## SnCu2BaSe4 (Ama2)
DFT-r2SCAN results
ρ: 5.44 g/cm3
formation energy with respect to competing phases: -1 meV/atom
energy of cohesion: 3.77 eV per atom
measured: density = 5.501 g/cm³ (orthorhombic, calculated from X-ray cell)